Simulation summary

compound & theory & remark & result \\
\hline
film of F-43m ZnSe(100) on P4/nmm LaSF(001) & r2SCAN+rVV10 with HSE06 band edges & - & barrier height for holes going from the film to the substrate 1.43 eV; barrier height for electrons going from the substrate to the film 1.42 eV \\
film of I-42d ZnGeAs2(100) on I-42d ZnSiAs2(100), coincidence cell 3 & r2SCAN+rVV10 with dielectric-dependent hybrid r2SCAN band edges & not checked against measurements & barrier height for holes going from the film to the substrate 0.27 eV; barrier height for electrons going from the substrate to the film -0.53 eV \\
film of Fm-3m CaF2(111) on I4_1/amd YPO4(100) & r2SCAN+rVV10 with HSE06 band edges & - & barrier height for holes going from the film to the substrate -1.18 eV; barrier height for electrons going from the substrate to the film 0.44 eV \\
P4mm PbTiO3(100) on F-43m InSb(110) & r2SCAN+rVV10 with HSE06 band edges & - & barrier height for holes going from the film to the substrate -1.79 eV; barrier height for electrons going from the substrate to the film 0.981 eV \\
film of I4/mmm Bi2O2Te(103) on F-43m InP(110) & r2SCAN+rVV10 with HSE06 band edges & - & barrier height for holes going from the film to the substrate 0.397 eV \\
film of R-3m Cs2O(0001) on P-3m1 ThCu2P2(0001) & r2SCAN+rVV10 with HSE06 band edges & - & barrier height for holes going from the film to the substrate 0.14 eV; barrier height for electrons going from the substrate to the film 2.06 eV \\
P-4m2 InGaSb2(112) [zincblende (110)] on I-42d CuInTe2(110), fit 2 & r2SCAN+rVV10 & not checked against measurements & barrier height for holes going from the film to the substrate 0.20 eV; barrier height for electrons going from the substrate to the film -0.23 eV \\
I-42m Cu2HgGeS4(001) on Pa-3 PtP2(100) & r2SCAN+rVV10 with HSE06 band edges & - & barrier height for holes going from the film to the substrate 0.347 eV; barrier height for electrons going from the substrate to the film -0.327 eV \\
film of P-3m1 CaZn2P2(0001) on P2_13 OsSi(100) & r2SCAN+rVV10 with HSE06 band edges & - & barrier height for holes going from the film to the substrate -0.24 eV; barrier height for electrons going from the substrate to the film 0.46 eV \\
film of I4/mcm Ba3SiO5(001) on P4/nmm WO3(001) & r2SCAN+rVV10 with HSE06 band edges & - & barrier height for holes going from the film to the substrate 1.35 eV; barrier height for electrons going from the substrate to the film 4.63 eV \\
film of Pm-3m CsBr(110) on P-4m2 InGaP2(001) [zincblende (100)] & r2SCAN+rVV10 with HSE06 band edges & - & barrier height for holes going from the film to the substrate -1.97 eV; barrier height for electrons going from the substrate to the film 1.82 eV \\
film of Ibam SiS2(010) on Fd-3m Ge(100) & r2SCAN+rVV10 with HSE06 band edges & - & barrier height for holes going from the film to the substrate -2.76 eV; barrier height for electrons going from the substrate to the film 0.443 eV \\
film of Pnma Sb2Se3(100) on Fd-3m MgAl2O4(110) & r2SCAN+rVV10 with HSE06 band edges & - & barrier height for holes going from the film to the substrate 2.24 eV; barrier height for electrons going from the substrate to the film -3.69 eV \\
film of P2_12_12_1 GeF2(100) on P4_2/nmc ZrO2(001) & r2SCAN+rVV10 with HSE06 band edges & - & barrier height for holes going from the film to the substrate 2.30 eV; barrier height for electrons going from the substrate to the film 1.75 eV \\
I-42d SiO2(001) on I41/amd Mg2NF(001) & r2SCAN+rVV10 with HSE06 band edges & - & barrier height for holes going from the film to the substrate -3.81 eV; barrier height for electrons going from the substrate to the film 0.342 eV \\
P-4m2 AlInP2(112) [zincblende (110)] on R-3m NaScO2(0001) & r2SCAN+rVV10 with HSE06 band edges & - & barrier height for holes going from the film to the substrate -0.94 eV; barrier height for electrons going from the substrate to the film -4.54 eV \\
film of Fm-3m Rb2Se(111) on Pnma LaGaO3(110) & r2SCAN+rVV10 with HSE06 band edges & - & barrier height for holes going from the film to the substrate 3.04 eV; barrier height for electrons going from the substrate to the film 0.169 eV \\
film of P-3m1 MgO2H2(0001) on R-3m Ba3P2O8(0001) & r2SCAN+rVV10 with HSE06 band edges & - & barrier height for holes going from the film to the substrate -0.920 eV; barrier height for electrons going from the substrate to the film -1.44 eV \\
film of Pnnm RuAs2(010) on Pn-3m Cu2O(111) & r2SCAN+rVV10 with HSE06 band edges & - & barrier height for holes going from the film to the substrate 0.0714 eV; barrier height for electrons going from the substrate to the film -0.883 eV \\
film of P6_3mc InN(11-20) on Pnma CaSc2O4(100) & r2SCAN+rVV10 with HSE06 band edges & - & barrier height for holes going from the film to the substrate 1.09 eV; barrier height for electrons going from the substrate to the film -3.42 eV \\
film of F-43m InP(110) on I-42m Cu2HgSiTe4(001) & r2SCAN+rVV10 with HSE06 band edges & - & barrier height for holes going from the film to the substrate -0.83 eV; barrier height for electrons going from the substrate to the film -0.14 eV \\
film of P-3m1 CaI2(0001) on P-3m1 Mg3Sb2(0001) & r2SCAN+rVV10 with HSE06 band edges & - & barrier height for holes going from the film to the substrate -3.99 eV; barrier height for electrons going from the substrate to the film -0.226 eV \\
film of F-43m GaP(100) on I4_1/a SrMoO4(001) & r2SCAN+rVV10 with HSE06 band edges & - & barrier height for holes going from the film to the substrate 4.26 eV; barrier height for electrons going from the substrate to the film 1.29 eV \\
Amm2 BaTiO3(010) on R-3m KBiS2(10-14) & r2SCAN+rVV10 with HSE06 band edges & - & barrier height for holes going from the film to the substrate -1.78 eV \\